First-principles data

Crystal; Symmetry; Case; Method; Remark; Result
Zr5Au3S; P6_3/mcm, No. 193; -; DFT (r2SCAN); metallic, and in good metals electrons carry most of the heat; "Pugh's ratio B/G 2.57; speed of sound (longitudinal) 4.56 km/s; transverse acoustic velocity 2.31 km/s; average elastic wave velocity v_m 2.59 km/s; T_D 286 K; lower limit of lattice thermal conductivity 0.70 W/mK"
La5Cu4Zn; P4/mmm, No. 123; -; DFT (r2SCAN); -; maximum ρλ over the transport axes 16.8 ×10⁻¹⁶ Ω m²
Cs2Ag2PuTe4; C2/m, No. 12; -; r²SCAN+rVV10; -; V/N 35.0 Å³ per atom
TiAl2; I4/mmm; neutral Al vacancy, 27-atom cell, Ti-rich; MACE-MPA-0 (machine-learned potential); doubtful: it relaxed to a cell whose proportions differ from the given one's by over 8%; ΔE_f 1.12 eV
Sc4Zr3O12; P-1, No. 2; -; DFT (r2SCAN); without LO-TO splitting; ω_max(Γ) 750 cm^-1
CoF3; P4/mbm, No. 127; -; r²SCAN+U; -; hole mass parallel to the c-axis 2.8 m0
PdIn6Ge2; P-62m, No. 189; -; DFT (r2SCAN); -; "Drude plasma energy ħΩ_p 5.94 eV; RMS Fermi velocity 8.82 ×10⁵ m/s; electrical resistivity times electron MFP 12.9 ×10⁻¹⁶ Ω m²; min. plasma freq. 5.78 eV; highest plasma frequency ω_p in any direction 6.23 eV; ρλ product along the best axis 12.4 ×10⁻¹⁶ Ω m²"
AuGa(210) slab; Pnma, No. 62; -; DFT-LDA; -; electron work function 4.90 eV
FePd3Cu2; Cmmm, No. 65; -; DFT (r2SCAN); -; "main component V_zz of the EFG tensor at Fe 1.87 ×10²¹ V/m²; asymmetry parameter of the electric field gradient at Fe 0.03"
KHTeO3; P-1, No. 2; -; DFT (r2SCAN); -; "mean net atomic charge of K from Bader analysis 0.88 e; mean net atomic charge of H from Bader analysis 0.63 e; mean net atomic charge of Te from Bader analysis 2.31 e; mean net atomic charge of O from Bader analysis -1.27 e"
Cu0.625Ag0.375GaSe2; I-42d, No. 122; random solid solution; hybrid DFT (HSE06); -; "bandgap calculated with spin–orbit coupling (SOC) 1.27 eV; computed band gap bowing parameter 0.28 eV"
K2GeSe3; P-1, No. 2; -; hybrid DFT (HSE06); -; computed E_g^dir 2.80 eV